DFT results

Cu2InGaSe2S2 in Fmm2 by PET-OMat-S (machine-learned potential) -> ΔE_f -0.49 eV/atom
NiAl4Ga in P4/mmm by HSE06 -> ΔE_f -0.29 eV/atom
PdCr2Te6 in P-31m by r²SCAN+rVV10 -> ΔE_f -0.35 eV/atom
Sr3B2S6 in C2/c by HSE06 -> ΔE_f -1.52 eV/atom
LuHfNO2 in Imma by r2SCAN (remark: doubtful: two programs disagree under PBEsol) -> ΔE_f -3.02 eV/atom
Ga2Al3BiSb3As in P1 by r2SCAN -> ΔE_f -0.25 eV/atom
Y3MgSn2 in P312 by r2SCAN -> ΔE_f -0.65 eV/atom
K3Na3ScCl8 in R-3m by r²SCAN+rVV10 -> ΔE_f -2.20 eV/atom